formula	symmetry	system	method	maximum phonon energy [meV]
ordered In0.5Al0.5N	Pmc2_1, #26	electron transport	PBEsol on HSE06 bands	100